DFT results

Calculations on LiBi2IrO6 [P21/c] with DFT (r2SCAN) yield a total magnetic moment of 0.00 μB/formula unit. Calculations on orthorhombic Au₂Si₉O₁₉ [Cmcm] with hybrid DFT (HSE06) yield a total magnetic moment of 0.00 μB/formula unit. Calculations on Al3AsSe3 [R3m] with r²SCAN+rVV10 yield a total magnetic moment of 0.00 μB/formula unit. With DFT (r2SCAN), we obtain for monoclinic Cu₅Na₅O₆F₂ [P2₁/m] (remark: the magnetic order is undecided) a total magnetic moment of 2.00 μB/formula unit. Calculations on orthorhombic Lu₂SrO₄ [Pnma] with r²SCAN+rVV10 yield a total magnetic moment of 0.00 μB/formula unit. With r²SCAN+rVV10, we obtain for Si16S31 [P1] a total magnetic moment of 0.00 μB/formula unit. With DFT (r2SCAN), we obtain for Sc5Ge4 [Cmce] a total magnetic moment of 0.00 μB/formula unit. With DFT (PBE), we obtain for orthorhombic VFeBa₂O₆ [Pmm2] (remark: another spin order may be lower) a total magnetic moment of 3.97 μB/formula unit.